Simulation summary

Q: What does r2SCAN give for Ba4B8TeO19 [Cc]?
A: The E(VB) − E(VB−1) is 0.00 eV.

Task: estimate the r2SCAN result for SrAg2Ga [R-3m].
Answer: density of states within about 0.2 eV of the Fermi energy 0.464 states/eV per atom, mean Fermi velocity ⟨vF⟩ 7.027 10⁵ m/s, Hill shear modulus 22.00 GPa, polycrystalline Young's modulus (Hill) 57.13 GPa, ν_VRH 0.298 and polycrystalline longitudinal sound velocity 3.475 km s⁻¹

Task: estimate the HSE06 result for K3Al(PO4)2 [C2/m].
Answer: computed band gap 7.03 eV

Task: estimate the r2SCAN result for Na5GaPb2 [P21/m].
Answer: formation energy per atom -0.21 eV atom⁻¹

Task: estimate the r2SCAN+rVV10 result for C17H14CoN2O4 [P-1].
Answer: elastic constant C11 47.1 GPa, elastic constant C12 11.6 GPa, elastic constant C13 8.5 GPa, elastic constant C22 39.9 GPa, elastic constant C23 12.5 GPa and elastic constant C33 31.8 GPa

Task: estimate the r2SCAN+SOC result for Sr2PtHg [R3m].
Answer: density of states within about 0.2 eV of the Fermi energy 0.568 states/eV per atom

Q: What does r2SCAN+rVV10 give for BaSrCuGa [R3m]?
A: The Ba magnetic moment is 0.04 Bohr magnetons.

Q: What does r2SCAN give for NbP2S8 [P-4n2]?
A: The root-mean-square displacement of Nb along one axis at 298 K is 0.123 angstrom, the root-mean-square displacement of P along one axis at 298 K is 0.134 angstrom and the root-mean-square displacement of S along one axis at 298 K is 0.150 angstrom.

Q: What does r2SCAN give for silver lanthanum double molybdate (LaAgMo2O8) [I-4] (for T = 300 K)?
A: The phonon frequency at which cumulative κ_lat reaches 50% of the total is 47 cm-1 and the phonon frequency at which cumulative κ_lat reaches 90% of the total is 302 cm-1.

Q: What does r2SCAN give for dizinc titanate (Zn2TiO4) [C2/m]?
A: The electric field gradient Vzz at Zn is -6.54 ×10²¹ V/m², the asymmetry parameter of the electric field gradient at Zn is 0.85, the modulus of the zinc nuclear quadrupole coupling e²Qq/h is 19.3 MHz, the highest NQR transition frequency for Zn is 5.23 MHz, the electric field gradient Vzz at Ti is 3.86 ×10²¹ V/m² and the asymmetry parameter of the electric field gradient at Ti is 0.45.

Task: estimate the HSE06 result for a selenium-on-phosphorus substitution next to a selenium-on-phosphorus substitution (SeP–SeP) in zinc-blende indium monophosphide [F-43m].
Answer: net spin magnetic moment ms at defect charge +2 0 Bohr magnetons

Q: What does r2SCAN give for Mg15Ti2O14NF4 [Pm]?
A: The lowest plasma energy ħω_p over all polarisations is 0.00 eV, the ratio of the two largest principal plasma energies (smaller/larger) is 1, the solar absorptance αs (flat surface) is 79 %, the LSPR quality factor −ε′/ε″ (λ = 555 nm) is 0.00 and the power reflection coefficient at 555 nm is 8 %.

Task: estimate the r2SCAN result for LiY3Zn2 (10-12) [P-3m1].
Answer: workfunction 3.10 eV

Q: What does r2SCAN give for Bi12ZnO20 [I23]?
A: The oxygen 2p occupation number per atom is 5.0 and the O 2p-band center vs. EF (occupied states) is -2.33 eV.

Q: What does r2SCAN give for Sr2InRuO6 [P21/c]?
A: The net magnetization is 0.00 μB/atom.

Q: What does PET-OMat-S (machine-learned potential) give for ZrNi2Zn3 [P6/mmm]?
A: The V/N is 14.4 Å^3/atom.

Task: estimate the MACE-MPA-0 (machine-learned potential) result for TiPtHg [P4/nmm] (shear strain of +2.4% between the [100] and [001] directions).
Answer: lowest q = 0 optical phonon frequency ν_opt (minus sign if imaginary) 38.29 cm-1

Q: What does r2SCAN+rVV10 give for F-43m GaN(110) on P-4m2 InGaP2(112) [zincblende (110)]?
A: The work of separation is 1.49 J m-2, the minimum interfacial distance is 1.78 angstrom and the dipole potential step across the interface is -0.40 eV.

Q: What does r2SCAN give for Mn6Si2B (10-10) [P-62m]?
A: The surface energy γ is 2.10 J m-2.

Task: estimate the r2SCAN result for MgZr4O9 [C2/m] (for T = 600 K).
Answer: phonon frequency at 50% of cumulative κ_lat (grain size 100 nm) 101 cm-1 and phonon frequency at 90% of cumulative κ_lat (grain size 100 nm) 245 cm-1

Q: What does HSEsol+SOC give for SrGa2Si2 [P-3m1]?
A: The density of states within about 0.2 eV of the Fermi energy is 0.109 states/eV per atom.

Task: estimate the r2SCAN result for VNi6Ga [P4/mmm].
Answer: ε1 at 633 nm -13 and ε2 at 633 nm 35

Task: estimate the r2SCAN result for La5Pd2Bi [I4/mcm].
Answer: μ_0M_s 0.045 T and spin polarization at the Fermi level -3 %

Task: estimate the r2SCAN result for In3Se [R-3m].
Answer: density 6.567 g/cm^3, ⟨dNN⟩ 2.969 angstrom, lattice parameter a 3.980 angstrom, unit-cell parameter c 23.42 angstrom and shortest interatomic distance involving In 2.921 angstrom